DFT results

Q: What does DFT (PBEsol) give for famatinite-type InGa₃P₄?
A: The volume is 21 Å³/atom.

Task: estimate the VASP (PBEsol) result for MoS₂ doped to 10^20 cm⁻³ with titanium and grown at 675 °C with the anion chemical potential a fraction 1 of the way from the anion-poor to the anion-rich limit.
Answer: acceptor level 0.215 eV, log10 of the solubility per cm³ 18.03 and supersaturation 0.710 eV

Task: estimate the DFT (r2SCAN) result for CsNa2TaS4 in I-42m.
Answer: density 3.42 g/cm³, energy above competing phases 15 meV/atom and cohesive energy 4.23 eV/atom

Q: What does DFT (PBE) give for Dy₅Tl₄ in P6₃/mcm, no. 193?
A: The volume is 28 Å³/atom.